With r2SCAN, we obtain for terbium chromium molybdenum sulfide (TbCrMo5S8) (P1) (remark: 4f moments left out) a total magnetic moment per formula unit of 0.00 μB.

Calculations on Ca8Pt7SiF48 (R-3) with r²SCAN0 yield a net magnetic moment of 0.00 μB/formula unit.

With r2SCAN, we obtain for ZnIn2GeN4 (I-42m) a total spin moment per formula unit of 0.00 μB.

With r2SCAN, we obtain for Ti9N10 (R-3m) a total magnetic moment per formula unit of 0.00 μB.